Calculated properties

With DFT (r2SCAN), we obtain for CaInSn (P21/c, No. 14) a formation enthalpy of -0.5 eV per atom.